First-principles data

Calculations on BeZn2Si3As6 (space group #43) with DFT-r2SCAN yield a conventional cell volume of 1978 Å³ and a number of formula units Z of 8.

With DFT-r2SCAN, we obtain for GdMgAlO4 (space group #62) a unit-cell volume of 291.2 Å³ and a number of atoms in the cell of 28.

With r²SCAN+rVV10, we obtain for NaCuZrTe3 (space group #63) a cell volume V (Z = 4) of 635.0 Å³.

With DFT-r2SCAN, we obtain for CuAu2TaTe4 (space group #86) a unit cell volume of 482.1 Å³ and a number of formula units Z of 2.